With HSE12, we obtain for Hg4Mg3Se7 (#160) a unit-cell volume (hexagonal axes) of 1176 Å³ and a number of atoms in the cell of 42.
With MACE-MPA-0 (machine-learned potential), we obtain for CaO5Ti2 (#59) a unit cell volume (16 atoms) of 216.6 Å³ and a volume per atom of 13.54 Å³.